First-principles data

1. GaErO$_{3}$ [P6$_{3}$cm, no. 185]: DFT-r2SCAN volume of the unit cell (30 atoms) 359.4 Å³
2. defect chalcopyrite zinc aluminum selenide: DFT-PBE volume of the unit cell 347.9 Å³, number of atoms in the cell 14
3. SnAlAgO$_{4}$ [I$\bar{4}$, no. 82]: MACE-MPA-0 (machine-learned potential) volume of the unit cell (Z = 6) 702.0 Å³
4. Ge2BiSb3Se8 [Pm]: r2SCAN+rVV10 volume of the unit cell (Z = 1) 381.9 Å³, volume per atom 27.28 Å³